Within r2SCAN, SrGaF6 (R-3m, #166) is found to have a magnetic Curie temperature of 93 K, a magnetic transition temperature (MFA) of 190 K, a Weiss temperature of 190 K and an energy span of the magnon dispersion of 1140 meV.

Within r2SCAN, ZnV2S4 (Ima2, #46) is found to have a magnetic Curie temperature of 343 K, a magnetic transition temperature (MFA) of 627 K, a Weiss temperature of 627 K, an energy span of the magnon dispersion of 324 meV, a magnon stiffness constant D of 262 meV Å² and an exchange stiffness constant of 3.3 pJ/m.

Rh4PdPt5 (P4/mmm) was studied in r2SCAN, where its magnetic Curie temperature equals 270 K, its magnetic transition temperature (MFA) equals 364 K and its Weiss temperature equals 262 K.

Within r2SCAN, Ti2TaPtN (P4/mmm, #123) is found to have a magnetic Curie temperature of 93 K, a magnetic transition temperature (MFA) of 115 K, a Weiss temperature of 115 K and an energy span of the magnon dispersion of 228 meV.

Zn2V3O8 (P63mc, #186) was studied in r2SCAN+U, where its magnetic Curie temperature equals 62 K, its magnetic transition temperature (MFA) equals 128 K, its Weiss temperature equals 128 K, its energy span of the magnon dispersion equals 98 meV, its magnon stiffness constant D equals 73 meV Å² and its exchange stiffness constant equals 0.64 pJ/m.

V2CrFe (P4/mmm) was studied in r2SCAN, where its magnetic Curie temperature equals 1820 K, its magnetic transition temperature (MFA) equals 2530 K, its Weiss temperature equals -5830 K and its energy span of the magnon dispersion equals 869 meV.

Within r2SCAN+U, V5W3O20 (P1, #1) is found to have a magnetic Curie temperature of 9.0 K, a magnetic transition temperature (MFA) of 17 K, a Weiss temperature of 17 K, an energy span of the magnon dispersion of 15 meV, a magnon stiffness constant D of 20 meV Å² and an exchange stiffness constant of 0.07 pJ/m.